Computed values

formula	symmetry	functional	result
orthorhombic CuPd	Pmmn	MS1	volume of the unit cell (4 atoms) 52.36 Å³; volume per atom 13.09 Å³
monoclinic AuO6V3	P2_1	r²SCAN+U	volume of the unit cell 250.2 Å³; number of formula units Z 2
hcp indium	-	PET-OMat-S (machine-learned potential)	volume of the unit cell (2 atoms) 55.56 Å³
monoclinic AlInTe3	P2_1/m	HSE06	volume of the unit cell (Z = 2) 380.3 Å³
trigonal Al2Ga2N3P	P3m1	HSE12s	volume of the unit cell (8 atoms) 101.1 Å³
monoclinic Ag5CrO8Si2	C2	PBE+U	volume of the unit cell (Z = 2) 459.8 Å³
cubic Cu6In2N	Fm-3m	SG4	volume of the unit cell 469.0 Å³; number of formula units Z 4
TaSiC2	P3m1	SevenNet-l3i5 (machine-learned potential)	volume of the unit cell 197.8 Å³; number of formula units Z 4; volume per atom 12.36 Å³
monoclinic AuBi2GdO6	P2/m	r2SCAN	volume of the unit cell (10 atoms) 150.6 Å³
LiAlTe2	I-42d	r²SCAN+rVV10	volume of the unit cell (Z = 4) 476.2 Å³
Mg2AgAu2	C2/m	r2SCAN	volume of the unit cell (Z = 2) 175.0 Å³
B2 iron monoaluminide	-	vdW-DF-cx	volume of the unit cell 23.24 Å³; number of atoms in the cell 2; volume per atom 11.62 Å³
PbSi3C4	P3m1	MACE-MPA-0 (machine-learned potential)	volume of the unit cell (Z = 1) 99.30 Å³
rhombohedral AuIn2SbSn2	R-3m	r2SCAN	volume of the unit cell (hexagonal axes, Z = 3) 462.9 Å³
hexagonal C2NbV	P-6m2	PBE	volume of the unit cell 48.11 Å³; number of atoms in the cell 4
triclinic MoO32S8Te7	P1	r2SCAN	volume of the unit cell 714.2 Å³; number of formula units Z 1